Calculated properties

We ran DFT-PBEsol on TaSiAs [P4/nmm] and found that its unit-cell volume (6 atoms) is 95.09 Å³ and its volume per atom is 15.85 Å³.
When Pb$_{3}$Sn$_{3}$Se$_{4}$Te$_{2}$ [C2/m] is calculated with DFT (r2SCAN), the unit-cell volume is 723.6 Å³ and the number of atoms in the cell is 24.
When ordered Cs$_{0.4}$Li$_{0.6}$I [C2/m] is calculated with DFT (r2SCAN), the unit-cell volume is 789.9 Å³ and the number of atoms in the cell is 20.
We ran MACE-MPA-0 (machine-learned potential) on TiCo2Al5 [P2/m] and found that its unit-cell volume (Z = 1) is 111.0 Å³ and its volume per atom is 13.87 Å³.
When Cs2NaRhF6 [Fm-3m] is calculated with PET-MAD-S 1.6 (machine-learned potential), the unit-cell volume (40 atoms) is 664.8 Å³ and the volume per atom is 16.62 Å³.
When ScLaPt$_{2}$Al$_{2}$ [P-3m1] is calculated with DFT (LDA), the unit-cell volume is 115.5 Å³ and the number of formula units Z is 1.
We ran DFT (r2SCAN) on AuAl [P2$_{1}$3] and found that its unit-cell volume (8 atoms) is 132.3 Å³ and its volume per atom is 16.54 Å³.
We ran DFT (r2SCAN) on Ag2PtF6 [P42/mnm] and found that its unit-cell volume (Z = 2) is 281.5 Å³.
When Cs3ScF6 [Fm-3m] is calculated with DFT (LDA), the unit-cell volume is 816.9 Å³ and the number of formula units Z is 4.
When LaTiO$_{2}$Se [P4/mmm] is calculated with DFT-PBE, the unit-cell volume (5 atoms) is 82.86 Å³ and the volume per atom is 16.57 Å³.
When C14 TaCo$_{2}$ is calculated with PET-OMat-S (machine-learned potential), the unit-cell volume (Z = 4) is 151.7 Å³.
When HfWTa$_{2}$Si$_{4}$ [Pm] is calculated with PET-OMat-S (machine-learned potential), the unit-cell volume is 124.2 Å³ and the number of atoms in the cell is 8.
We ran DFT (r2SCAN) on Ba$_{5}$SrPt$_{3}$ [P2/m] and found that its unit-cell volume is 767.3 Å³, its number of formula units Z is 2 and its volume per atom is 42.63 Å³.
We ran DFT-PBEsol on chalcopyrite cadmium germanium diarsenide and found that its unit-cell volume is 399.8 Å³ and its number of atoms in the cell is 16.
When ordered Zn$_{0.25}$Cd$_{0.75}$Se [P-43m] is calculated with PBEsol+D3(BJ), the unit-cell volume is 205.3 Å³ and the number of atoms in the cell is 8.
We ran DFT-PBEsol on PtNi$_{2}$ [P2/m] and found that its unit-cell volume is 72.66 Å³ and its number of formula units Z is 2.